formula; space group; method; result
hafnium iridium germanide HfIrGe; P-6m2; HSE; cell volume V (Z = 1) 49.21 Å³
chromium nickel telluride Cr5NiTe8; P2/m; r²SCAN; "conventional cell volume 341.8 Å³; number of formula units Z 1; volume per atom 24.42 Å³"
La2CAt2; P-3m1; rev-vdW-DF2; "volume of the unit cell 162.8 Å³; number of atoms in the cell 5"
Pt6GaGe; I-42m; PET-OMat-S (machine-learned potential); "volume of the unit cell 247.8 Å³; number of formula units Z 2"
Sc3Nb2Fe8Zn2 intermetallic; I-4; r²SCAN; "cell volume V 870.6 Å³; number of formula units Z 4"
La4Se3O; Pm-3m; r²SCAN; "volume of the unit cell 208.8 Å³; number of formula units Z 1"
copper (Cu); Fm-3m; EAM (force field); "cell volume V 47.24 Å³; number of atoms in the cell 4"
magnesium hafnium zirconium oxide Mg2HfZrO6; P4/mmm; MACE-MPA-0 (machine-learned potential); conventional cell volume (10 atoms) 137.8 Å³